DFT results

PBE run on TiGe (P4/nmm) finished: cell volume = 66.55 Å³, number of atoms in the cell = 4
r2SCAN run on FeMn3Ge3 (P-6c2) finished: volume of the conventional unit cell = 207.2 Å³, number of atoms in the cell = 14
SevenNet-l3i5 (machine-learned potential) run on Bi2Ga2Cs2O (C2/m) finished: volume of the conventional unit cell = 505.7 Å³, number of atoms in the cell = 14
PET-OMat-S (machine-learned potential) run on MgZnSe2 (Imma) finished: unit cell volume (32 atoms) = 646.6 Å³, volume per atom = 20.21 Å³
PBEsol run on GaTi2O (R3m) finished: conventional cell volume (hexagonal axes, 12 atoms) = 150.2 Å³, volume per atom = 12.52 Å³
r2SCAN run on NiMoWB2 (Imm2) finished: unit cell volume = 102.2 Å³, number of formula units Z = 2, volume per atom = 10.22 Å³
HSE06 run on Al3GaO6 (Pna2_1) finished: unit cell volume (40 atoms) = 367.6 Å³
rev-vdW-DF2 run on Hf2YN3 (I4/mmm) finished: unit cell volume = 148.3 Å³, number of atoms in the cell = 12
r2SCAN run on thortveitite-type manganous pyrophosphate finished: unit cell volume (Z = 2) = 252.1 Å³, volume per atom = 11.46 Å³
r2SCAN+rVV10 run on AgIn (P6_3/mmc) finished: conventional cell volume = 88.96 Å³, number of formula units Z = 2
r2SCAN run on InAl3N4 (Pm-3m) finished: volume of the unit cell = 76.71 Å³, number of formula units Z = 1
HSE06 run on Ga4NP2As (Pmm2) finished: unit cell volume (8 atoms) = 146.7 Å³
PBE run on VFe5Si2 (P4/mmm) finished: volume of the conventional unit cell = 87.84 Å³, number of formula units Z = 1
r2SCAN run on OsHg2F8 (P-1) finished: volume of the conventional unit cell = 161.5 Å³, number of atoms in the cell = 11
EAM (force field) run on CoW5Ta6 (Immm) finished: unit cell volume (Z = 2) = 396.4 Å³
MACE-MPA-0 (machine-learned potential) run on copper germanium telluride (Imm2) finished: cell volume = 333.1 Å³, number of formula units Z = 2